Computed values

Task: estimate the r2SCAN with HSE06 band edges result for a lanthanum atom occupying a strontium lattice site in Sr₂MgMoO₆ (space group #87) (remark: further charges may be stable; Its formation energy is below zero at every Fermi level, so either the crystal takes up this defect in bulk, or a competing phase that would limit it isn't listed).
Answer: full width at half maximum of the emission band at 300 K for hole capture at charge 0 0.59 eV